Computed values

Task: estimate the DFT (r2SCAN) result for In<sub>3</sub>Co [P4<sub>2</sub>/mnm, tetragonal] (+2.25% uniaxial strain along [110], other dimensions held) (remark: doubtful: the average over energy may be far from the value at the Fermi level itself, and can even change the other way).
Answer: density of states within about 0.4 eV of the Fermi level 0.433 states/eV per atom

Task: estimate the DFT (r2SCAN) result for CaBi2O4 [C2/c] (remark: without LO-TO splitting).
Answer: highest zone-center phonon 653 cm-1

Q: What does optPBE-vdW give for Pt<sub>6</sub>CrSb [P4/mmm, tetragonal]?
A: The density of states within about 0.2 eV of the Fermi level is 1.032 states/eV per atom, the spin polarisation near the Fermi level is 54.72 % and the largest spin moment on one atom is 2.929 μB.

Q: What does DFT (r2SCAN) give for V<sub>2</sub>RhSrO<sub>8</sub> [P-3m1, trigonal]?
A: The log moment slope with log volume is 0.11 and the hydrostatic bulk modulus is 79.4 GPa.

Task: estimate the DFT (r2SCAN) result for Al<sub>2</sub>ZnPdIr<sub>2</sub>Zr<sub>3</sub> [Amm2, orthorhombic].
Answer: unscreened plasma energy of free electrons 3.48 eV, least unscreened plasma energy over polarisations 2.20 eV, lowest plasmon 16.76 eV, sunlight absorbed by an opaque piece 43 %, daylight through a 10 nm film 18 % and width of hyperbolic range 0.00 eV

Q: What does DFT (LDA) give for SnZnCu<sub>2</sub>S<sub>4</sub> [P-42m, tetragonal]?
A: The density of states within about 0.2 eV of the Fermi level is 0.062 states/eV per atom.

Task: estimate the DFT (r2SCAN) result for Ga<sub>3</sub>Ti<sub>4</sub>Y<sub>2</sub>N<sub>3</sub> [C2/c, monoclinic].
Answer: electrons per atom (filled shells, Y 4d) 1.9, band centre from the Fermi level (filled shells, Y 4d) -2.93 eV, electrons per atom (filled shells, Ti 3d) 2.7, band centre from the Fermi level (filled shells, Ti 3d) -2.60 eV, electrons per atom (filled shells, Ga 4s) 1.1 and band centre from the Fermi level (filled shells, Ga 4s) -6.91 eV

Task: estimate the Boltzmann equation in the hybrid HSE06, with W's mass set to 96 result for ordered W<sub>0.5</sub>Mo<sub>0.5</sub>O<sub>2</sub> [P-1, triclinic] (temperature: 300, mass of: W, mass: 96.0) (remark: without scattering by spins).
Answer: mean lattice thermal conductivity at 300 K by the Boltzmann equation in HSE06, with one element's mass changed 35.37 W/(m K), lattice thermal conductivity in its best direction at 300 K by the Boltzmann equation in HSE06, with one element's mass changed 40.88 W/(m K), lattice thermal conductivity in its worst direction at 300 K by the Boltzmann equation in HSE06, with one element's mass changed 31.40 W/(m K), ratio of the best direction's lattice thermal conductivity to the worst's at 300 K by the Boltzmann equation in HSE06, with one element's mass changed 1.30, mean lattice thermal conductivity with one isotope of each element at 300 K by the Boltzmann equation in HSE06, with one element's mass changed 36.54 W/(m K) and lattice thermal conductivity along a at 300 K by the Boltzmann equation in HSE06, with one element's mass changed 33.74 W/(m K)